Simulation summary

YPd9Bi2 (P4/mmm) / r²SCAN / average interband dielectric loss factor ε″ over the 800–2500 nm band 41
TlCoCl3 (Pbca) / r2SCAN+U / distance to the convex hull 0.0 meV per atom / calculated density 4.92 g/cm^3 / ΔHf (incl. SOC) -1.087 eV/atom
RaSn2O2(OH)2 (P21/m) / r2SCAN+rVV10 / Vzz(Ra) -22.3 ×10²¹ V/m² / electric field gradient asymmetry η at the radium nucleus 0.61
Cr3MnIr12 (P4/mmm) / r²SCAN / calculated band gap including spin-orbit coupling 0.00 eV